Simulation summary

| Compound | Space group | Functional | Result |
|---|---|---|---|
| B1 Rh1 Sc1 | #10 | DFT (r2SCAN) | unit cell volume 233.6 Å³; number of atoms in the cell 18 |
| Al2 In1 P2 Sb1 | #44 | DFT-PBEsol | unit cell volume 295.5 Å³; number of atoms in the cell 12 |
| Mo1 Nb4 Zr1 | #12 | DFT (r2SCAN) | unit cell volume 219.4 Å³; number of atoms in the cell 12 |
| La2CuP2O | C2/m | DFT-PBEsol | unit cell volume (24 atoms) 465.7 Å³ |
| As2 B5 P3 | #5 | PET-MAD-S 1.6 (machine-learned potential) | unit cell volume (20 atoms) 248.4 Å³ |
| Mo1 S3 Se1 Ti1 | #8 | rVV10 | unit cell volume (Z = 2) 235.0 Å³ |
| Ge1 Mo1 O6 Pb1 | #149 | PET-MAD-S 1.6 (machine-learned potential) | unit cell volume 121.3 Å³; number of atoms in the cell 9 |
| Hf1 Ni1 S3 | #166 | r²SCAN+rVV10 | unit cell volume (hexagonal axes, 30 atoms) 593.1 Å³ |